## In4Bi3Sb (I4mm)
HSE results
cell volume (Z = 2): 485.8 Å³

## Zr5Te4 (I4/m)
r²SCAN results
cell volume: 457.9 Å³
number of formula units Z: 2

## Cd4HgS3Te2 (Cm)
r²SCAN results
cell volume: 580.8 Å³
number of formula units Z: 2
volume per atom: 29.04 Å³

## Fe2O(AsO4) (I41/amd)
r²SCAN results
cell volume (Z = 4): 386.9 Å³

## EuLuCuS3 (Cmcm)
r²SCAN results
cell volume (Z = 4): 492.7 Å³
volume per atom: 20.53 Å³

## NaCl-type radium selenide
r2SCAN+rVV10 results
cell volume: 315.2 Å³
number of atoms in the cell: 8

## LaHgHfAs3 (P21/m)
PET-OMat-S (machine-learned potential) results
cell volume: 283.4 Å³
number of atoms in the cell: 12

## BaSr(BH4)3Cl (Cmcm)
r²SCAN results
cell volume (Z = 4): 936.0 Å³